We ran DFT-r2SCAN on Y2AgGa8 (P4/mmm) and found that its energy above the convex hull is 86 meV/atom, its E_coh is 3.42 eV/atom, its N(EF) is 0.34 per eV per atom, its band-structure Sommerfeld coefficient γ_band is 8.7 mJ/(mol K²) and its ρ is 6.62 g/cm³.